First-principles data

When AlF₃(101̄4) deposited on Ge(110) is calculated with r2SCAN+rVV10, the work of separation is 0.607 J/m², the shortest distance across is 2.10 Å and the interface dipole is 2.15 eV. When ZrSn₂S₄Se₂ (P3m1, no. 156) (+1.5% [112̄0] uniaxial strain) is calculated with HSE06+D3(BJ) (remark: without LO-TO splitting), the top optical phonon is 361 cm⁻¹. We ran r2SCAN+rVV10 shifted to the HSE06 gap on NaTlNbCl₆ (P3̄1c, no. 163) and found that its theoretical onset above band gap is 0.20 eV, its onset of direct absorption at 10 per μm is 1.75 eV, its direct absorption at 589 nm is 0.039 per μm and its efficiency of an ideal solar cell 0.5 μm thick by direct absorption is 14.6 %. We ran r2SCAN on Rb₂SrTa₂O₇ (I4/mmm, no. 139) and found that its electron mass (in the ab plane) is 0.32 m_e. When Fe₃Sn (111) (Pm3̄m, no. 221) (film thickness 4.3 Å) is calculated with PBEsol+DMFT, the largest lasting moment of a d shell in the paramagnet is 2.119 μB and the largest instantaneous moment of a d shell is 2.523 μB. We ran r2SCAN+rVV10 on YPd₃(110) deposited on AgInS₂(110) (remark: this method failed a lab check: work of separation) and found that its work of separation is 2.10 J/m². When Ca₃Pd₂Bi₃ (Cmcm, no. 63) is calculated with r2SCAN+rVV10, the interband ε2 (0.5 eV) is 25, the interband ε2 (0.75 eV) is 18, the interband ε2 (1 eV) is 16, the interband ε2 (1.25 eV) is 14, the interband ε2 (1.5 eV) is 16 and the interband ε2 (2 eV) is 14. When InGaHfF₆ (C2, no. 5) is calculated with r2SCAN, the quadrupole coupling size (Ga) is 17.9 MHz, the highest NQR line (Ga) is 10.1 MHz, the field gradient Vzz (Hf) is 13.4 ×10²¹ V/m², the field gradient's asymmetry (Hf) is 0.03, the quadrupole coupling size (Hf) is 1094 MHz and the highest NQR line (Hf) is 234 MHz.